DFT results

With r²SCAN, we obtain for Co2SiZr2 (space group Cmmm) a mean Bader atomic volume of zirconium of 14.3 Å^3, a mean Bader atomic volume of cobalt of 15.5 Å^3 and a mean Bader atomic volume of silicon of 20.4 Å^3. With r²SCAN, we obtain for HfPtZn2 (space group Cmcm) a 5d-projected electron count per Hf site in the occupied bands of 3.3, a band center ε_5d − E_F of occupied Hf states of -2.73 eV, a 5d-projected electron count per Pt site in the occupied bands of 9.0, a band center ε_5d − E_F of occupied Pt states of -4.07 eV, a 3d-projected electron count per Zn site in the occupied bands of 10 and a band center ε_3d − E_F of occupied Zn states of -7.56 eV. With r²SCAN, we obtain for Ti3As (space group P42/n) a DOS at E_F of 0.60 per eV per atom. With r2SCAN+D3(BJ), we obtain for HfTi2S6 (space group P-31m) a mean atomic volume of 20 Å3/atom. With r²SCAN, we obtain for GeMg2N4Ti (space group Pmn21) a modulus of rigidity of 72.4 GPa, a tensile modulus of 188 GPa, a Poisson ratio (ν) of 0.30, a density of 3.87 g/cm3, an incompressibility K of 153 GPa and a universal anisotropy index (5G_V/G_R + K_V/K_R − 6) of 0.13. Calculations on PtCuO2 (space group R-3m) with PBEsol+DMFT yield a maximum PM-phase persistent d-shell moment of 0.516 μ_B, a max. d-shell μ_inst of 0.954 μ_B and a quasiparticle mass enhancement of 1.912. Calculations on As2Ba4ClI (space group P2/m) with r2SCAN+rVV10 yield an absolute value of the nuclear quadrupole coupling constant of chlorine of 1.12 MHz and a maximum chlorine nuclear quadrupole resonance (NQR) frequency of 0.593 MHz. Calculations on Ba3Br2Fe2O5 (space group I213) with r2SCAN+U shifted to the HSE06 gap yield a direct absorption onset at α = 10 μm⁻¹ of 4.55 eV, an α at 589 nm (direct transitions only) of 0.00 per μm and an ideal solar cell efficiency η (thickness L = 0.5 μm, direct absorption) of 0.0 %. With r2SCAN+rVV10, we obtain for CaCeCl8Li2 (space group P-1) a calculated electronic band gap of 1.4 eV. With r2SCAN+rVV10, we obtain for C4H9Cl2N3Pt (space group C2/c) a 5d-projected electron count per Pt site in the occupied bands of 8.5, an occupied Pt 5d band center relative to the valence band maximum of -1.81 eV, a 2p-projected electron count per C site in the occupied bands of 2.6, an occupied C 2p band center relative to the valence band maximum of -5.81 eV, a 2p-projected electron count per N site in the occupied bands of 3.9 and an occupied N 2p band center relative to the valence band maximum of -6.19 eV. With r²SCAN, we obtain for MnSnNi6 (space group Fm-3m) a DOS within ~0.4 eV of E_F of 0.643 states/eV per atom, a spin polarisation near the Fermi level of -31.43 %, a VRH shear modulus G of 85.52 GPa, a modulus of elasticity (Hill average) of 221.6 GPa, a largest local spin magnetic moment μ_spin of 3.746 μ_B and an energy relative to the composition-weighted average of MnNi3 and SnNi3 in their Pm-3m forms of 38.44 meV/atom. With vdW-DF3-opt1, we obtain for N3NbRuTa (space group Amm2) a calculated electronic band gap of 0.0 eV.